First-principles data

Formula & Symmetry & Method & Result \\
\hline
monoclinic ScMnMg₃N₄ & P2/c, no. 13 & r²SCAN & magnetic moment 0.00 μB/atom \\
Rb2PtSe2 & Immm & r2SCAN+rVV10 & rms displacement along one axis at 0 K (Rb) 0.053 Å; rms displacement along one axis at 0 K (Pt) 0.033 Å; rms displacement along one axis at 0 K (Se) 0.044 Å \\